crystal & symmetry & system & theory & remark & result \\
\hline
hafnium zirconate (HfZrO$_{4}$) & Pc & hydrogen–magnesium complex (H$_{\mathrm{i}}$–Mg$_{\mathrm{Hf}}$), ordered alloy phase & DFT-HSE06 & the host may rearrange around Mg_Hf–H_i(+1) & defect magnetic moment μ in the q = +1 state 0 μ_B \\
ferroelectric orthorhombic hafnium dioxide & - & tantalum dopant on a hafnium site (TaHf) & DFT-HSE06 & some electrons of Ta_Hf(-5) may be the host's own; Ta_Hf(-5) may not be converged & defect magnetic moment μ in the q = -5 state 0 μ_B \\